| Formula | Space group | System | Theory | Remark | Result |
|---|---|---|---|---|---|
| La2RuAu | Amm2 | - | r²SCAN | - | number of 5d electrons per gold atom in filled states 9.5; mean energy of the filled gold 5d states measured from the Fermi level -4.98 eV |
| Cr4Ti5GeO18 | P-1 | - | derived from displacements and Berry phases for the dielectric response (r2SCAN+U) | - | lowest IR-active phonon frequency 128 1/cm |
| BaYPt2Zn2 | P-3m1 | - | r²SCAN | - | calculated band-gap energy 0.00 eV |
| CuV2Se4 | Fd-3m | - | r²SCAN | - | copper 3d density of states at the Fermi energy per eV per copper atom 0.25; vanadium 3d density of states at the Fermi energy per eV per vanadium atom 1.42; selenium 4p density of states at the Fermi energy per eV per selenium atom 0.26 |
| Ag2MgGeO4 | I-4 | F dopant on an O site | HSE | - | transition level ε(+/0) measured from the VBM 1.93 eV; transition level ε(+/0) measured down from the CBM 0.05 eV |
| cubic BP | - | - | DD-r2SCANH | - | DD-r²SCANH E_g(min. direct) − E_g(fundamental) 2.28 eV |
| ErSeI | Pmmn | absolute temperature 300 K | r2SCAN+rVV10 | - | median speed of heat-carrying phonons along the lowest-κ direction 0.75 km/s; median relaxation time τ of the heat carriers in the most thermally resistive direction 19 ps |
| InGa2F9 | P321 | absolute temperature 600 K | r²SCAN | - | phonon frequency at which cumulative κ_lat reaches 50% of the total 55 1/cm; phonon frequency at which cumulative κ_lat reaches 90% of the total 271 1/cm |
| AgHgVO4 | C2 | - | r²SCAN | - | avg. Bader vol. (Ag) 18.5 Å^3; avg. Bader vol. (Hg) 18.7 Å^3; avg. Bader vol. (V) 7.5 Å^3; avg. Bader vol. (O) 13.7 Å^3 |
| AmTa2O7 | C2/m | - | r2SCAN shifted to the HSE06 gap | - | static index of refraction (electronic only) 2.33; electronic dielectric constant 5.45; optical constant n at 589 nm 2.68; optical birefringence (λ → ∞) 0.303; Δn(589 nm) 0.534; absorption threshold for vertical transitions at α = 1 μm⁻¹ 1.99 eV |
| HfNb2Si2 | P4/mbm | - | r²SCAN | - | DOS at E_F with SOC 0.21 per eV per atom; binding energy per atom relative to free atoms (SOC included) 6.41 eV atom⁻¹ |
| monoclinic HfO2 | P2_1/c | C dopant on an O site adjacent to F at an interstitial site | PBE0 | the host may rearrange around C_O–F_i(-1); C_O–F_i can rearrange into a lower defect | transition level ε(0/-) measured from the VBM 3.83 eV; transition level ε(-/3-) measured from the VBM 4.13 eV |
| Mg3CuAl3Si2 | P-62m | - | GGA-PBEsol | - | density of states within about 0.2 eV of the Fermi energy 0.303 states/eV per atom; shear modulus (VRH average) 46.32 GPa; Young's modulus (Voigt–Reuss–Hill average) 116.4 GPa; c11 148.0 GPa; c12 52.29 GPa; c13 44.57 GPa |
| Te3SeO8 | P-1 | p-type transport | HSE06 + SOC | - | peak thermoelectric power factor per relaxation time at 300 K 9.6 ×10¹⁰ W/(m K² s); peak thermoelectric power factor per relaxation time at 600 K 14 ×10¹⁰ W/(m K² s); peak thermoelectric power factor per relaxation time at 900 K 16 ×10¹⁰ W/(m K² s) |
| ordered Mg0.5Zn0.5S | Cm | mobile electrons | r2SCAN + SOC | - | peak thermoelectric power factor per relaxation time at 300 K 2.0 ×10¹⁰ W/(m K² s); peak thermoelectric power factor per relaxation time at 600 K 5.5 ×10¹⁰ W/(m K² s); peak thermoelectric power factor per relaxation time at 900 K 12 ×10¹⁰ W/(m K² s) |
| TlCuCrS3 | P2_1/m | - | r2SCAN + SOC | - | net spin magnetization 0.22 T |